{"formula": "nickelskutterudite (NiAs3)", "xc": "r2SCAN+rVV10", "formation energy per atom [eV per atom]": -0.20}
{"formula": "SnZn2SrSi", "sg": "I4mm, tetragonal", "xc": "PET-OMat-S (machine-learned potential)", "volume [Å3/atom]": 22.5}
{"formula": "TiAl3-type Pd3Ta", "case": "(101) facet, top layer Pd, then Pd and Ta", "xc": "r²SCAN", "WF [eV]": 4.46}
{"formula": "RuTaAs", "sg": "F-43m, cubic", "case": "on the lattice of VRuAs", "xc": "LDA", "calculated minimum direct energy gap [eV]": 1.779}
{"formula": "VGaFe2O6", "sg": "Pna2_1, orthorhombic", "xc": "r2SCAN+U", "bulk modulus K [GPa]": 191}
{"formula": "ordered Rb0.5Na0.5MgP", "sg": "P4mm, tetragonal", "xc": "r2SCAN+rVV10", "energy above the ground-state hull [meV/atom]": 36, "cohesive energy [eV per atom]": 2.86, "density [g/cc]": 2.46}
{"formula": "Cu2UP2", "sg": "P-3m1, trigonal", "xc": "r²SCAN", "volume [Å3/atom]": 16.9}
{"formula": "La8GeP5", "sg": "I-4, tetragonal", "xc": "r²SCAN", "volume [Å3/atom]": 26.8}